Calculations on Hg3PCl3 (P-3m1) with r²SCAN+rVV10 yield a binding energy of the lowest exciton with the ions' screening of 0.0389 eV, a radius of the lowest exciton with the ions' screening of 14.6 Å, a share by which the ions weaken the lowest exciton's binding of 64 % and a phonon energy under which nine tenths of the ions' screening lies of 26 meV. With r²SCAN+rVV10, we obtain for K3SbSe4 (I-43m) a binding energy of the lowest exciton with the ions' screening of 0.2038 eV, a radius of the lowest exciton with the ions' screening of 5.9 Å, a phonon energy under which nine tenths of the ions' screening lies of 31 meV, a share by which the ions weaken the lowest exciton's binding of 26 % and a ratio of the direct exciton's binding energy to the energy of the highest polar phonons of 6.49.